Computed values

With r²SCAN, we obtain for Lu(CH3ON)2(HCO2)3 (C2) (remark: signs depend on the cell's orientation) an e34 coefficient of 0.03 C/m2 and an e36 coefficient of 0.11 C/m2.
With r²SCAN, we obtain for NbO(PO4) (Pna21) (remark: signs depend on the cell's orientation) an e15 coefficient of 0.00 C/m2, an e24 coefficient of -0.05 C/m2, an e31 coefficient of 0.29 C/m2, an e32 coefficient of 0.41 C/m2 and an e33 coefficient of -0.16 C/m2.
With r²SCAN+rVV10 and r²SCAN, we obtain for Cd3BeTe4 (P-43m) (remark: signs depend on the cell's orientation) an e14 coefficient of 0.05 C/m2.
Calculations on AgGaP2S6 (C2) with r²SCAN+rVV10 and r²SCAN (remark: signs depend on the cell's orientation) yield an e34 coefficient of 0.01 C/m2 and an e36 coefficient of -0.01 C/m2.
With r²SCAN, we obtain for P2Se2O9 (Cc) (remark: signs depend on the cell's orientation) an e11 coefficient of -0.13 C/m2, an e12 coefficient of 0.92 C/m2, an e13 coefficient of -0.01 C/m2, an e15 coefficient of -0.47 C/m2, an e24 coefficient of -0.12 C/m2 and an e26 coefficient of -0.42 C/m2.
Calculations on Bi(TeO3)F (Pca21) with r²SCAN (remark: signs depend on the cell's orientation) yield an e15 coefficient of -0.68 C/m2, an e24 coefficient of 0.18 C/m2, an e31 coefficient of 0.33 C/m2, an e32 coefficient of 1.64 C/m2 and an e33 coefficient of -0.42 C/m2.
Calculations on BiPdSbO6 (P312) with r²SCAN (remark: signs depend on the cell's orientation) yield an e14 coefficient of 0.26 C/m2 and an e22 coefficient of -0.59 C/m2.
With r²SCAN, we obtain for MgTiRhAl (F-43m) (remark: signs depend on the cell's orientation) an e14 coefficient of -0.28 C/m2.
Calculations on TiFeRuSi (F-43m) with r²SCAN (remark: signs depend on the cell's orientation) yield an e14 coefficient of 0.02 C/m2.
With r²SCAN+U and HSE06, we obtain for nickel orthotellurate (R3) (remark: signs depend on the cell's orientation) an e11 coefficient of 0.14 C/m2, an e14 coefficient of -0.09 C/m2, an e15 coefficient of 0.25 C/m2, an e22 coefficient of 0.04 C/m2, an e31 coefficient of 0.16 C/m2 and an e33 coefficient of 0.26 C/m2.
Calculations on Cu2SiTe2Se (Cmc21) with r²SCAN (remark: signs depend on the cell's orientation) yield an e15 coefficient of 0.06 C/m2, an e24 coefficient of 0.17 C/m2, an e31 coefficient of 0.06 C/m2, an e32 coefficient of -0.06 C/m2 and an e33 coefficient of -0.51 C/m2.
Calculations on Bi14O16(SeO4)5 (C2) with r²SCAN (remark: signs depend on the cell's orientation) yield an e14 coefficient of 0.05 C/m2, an e16 coefficient of 0.21 C/m2, an e21 coefficient of -0.05 C/m2, an e22 coefficient of 0.70 C/m2, an e23 coefficient of -0.01 C/m2 and an e25 coefficient of 0.16 C/m2.
Calculations on V3O5F (Pmn21) with r²SCAN+U and HSE06 (remark: signs depend on the cell's orientation) yield an e15 coefficient of -0.27 C/m2, an e24 coefficient of 1.30 C/m2, an e31 coefficient of 0.67 C/m2, an e32 coefficient of 0.29 C/m2 and an e33 coefficient of 0.53 C/m2.
Calculations on Cu2CrSe4 (I-42m) with r²SCAN+rVV10 and r²SCAN (remark: signs depend on the cell's orientation) yield an e14 coefficient of -0.10 C/m2 and an e36 coefficient of 0.07 C/m2.
With r²SCAN, we obtain for CdAl4As4S (R3m) (remark: signs depend on the cell's orientation) an e15 coefficient of 0.03 C/m2, an e22 coefficient of 0.01 C/m2, an e31 coefficient of -0.02 C/m2 and an e33 coefficient of -0.12 C/m2.
Calculations on Ni3Ti3Te2O16 (Cm) with r²SCAN+U and HSE06 (remark: signs depend on the cell's orientation) yield an e31 coefficient of 0.54 C/m2, an e32 coefficient of 0.20 C/m2, an e33 coefficient of 0.32 C/m2 and an e35 coefficient of 0.28 C/m2.